Computed values

2H-molybdenum(IV) selenide (space group #194) | LAK | lattice constant a 3.360 Å | lattice constant c 13.743 Å [experiment: a = 3.288 Å (2H)]